DFT results

crystal  theory  remark  harmonic Allen-Feldman heat conductivity at 300 K [W/(m·K)]  thermal diffusivity (300 K) [mm²/s]
a-ZnO-In₂O₃-SiO₂-Ga₂O₃ (molar ratio 57.1:16.1:18.6:8.1)  r2SCAN+rVV10  a learned potential made the glass; this method failed its lab check; its conductivities tend to be low  0.708  0.281
amorphous Hf64La36 oxynitride with 28% N  r2SCAN+rVV10  a learned potential made the glass; this method failed its lab check; its conductivities tend to be low  0.741  0.328